1. CaNi(AsO4)(OH) in P212121: hybrid DFT (HSE06) calculated smallest valence-to-conduction band separation at the same k-point 4.26 eV
2. wurtsalt ZnZrN2 in #156: hybrid DFT (HSE06) calculated smallest valence-to-conduction band separation at the same k-point 3.96 eV, D_calc 6.26 g/cc, formation energy ΔEcp relative to the most competing phases -38 meV/atom
3. ScAlN2 in #156: hybrid DFT (HSE06) calculated smallest valence-to-conduction band separation at the same k-point 4.59 eV
4. C16H14N2O4 in #2: hybrid DFT (HSE06) calculated smallest valence-to-conduction band separation at the same k-point 3.53 eV, calculated band gap in the presence of spin-orbit coupling 3.53 eV
5. BaSrScTaO6 in #82: DFT (r2SCAN) calculated smallest valence-to-conduction band separation at the same k-point 3.81 eV
6. Ca4BiBr5 in #12: hybrid DFT (HSE06) calculated smallest valence-to-conduction band separation at the same k-point 1.85 eV, calculated band gap in the presence of spin-orbit coupling 1.59 eV
7. Mg2RuH4 in #63: hybrid DFT (HSE06) calculated smallest valence-to-conduction band separation at the same k-point 2.97 eV
8. NaInSe2 in #166: DFT-PBEsol calculated smallest valence-to-conduction band separation at the same k-point 1.22 eV